* Ba4Zn4N in I4/mmm: r²SCAN compression modulus 26 GPa
* NaCaMn2(HPO4)2(PO4) in C2/c, monoclinic: r2SCAN+U compression modulus 88 GPa
* Li5VP3 in Imm2, orthorhombic: r²SCAN compression modulus 48 GPa
* HfCrB4 in P6/mmm: r²SCAN compression modulus 241 GPa
* Cu2PtO4 in C2/m, monoclinic: r²SCAN compression modulus 116 GPa
* Ta2PtAl3 in R-3m, rhombohedral: GGA-PBEsol compression modulus 192 GPa
* CuAu3 in P4/mmm, tetragonal: r²SCAN compression modulus 155 GPa
* Ir5Be6Ga in Immm: r²SCAN compression modulus 235 GPa